Computed values

formula	symmetry	functional	Vzz(Bi) [10²¹ V/m²]	bismuth quadrupole asymmetry parameter	ν_NQR of the highest-frequency ²⁰⁹Bi line [MHz]
Ba2BiSb2	C2/m, No. 12	r²SCAN+rVV10	-130.28	0.30	219.9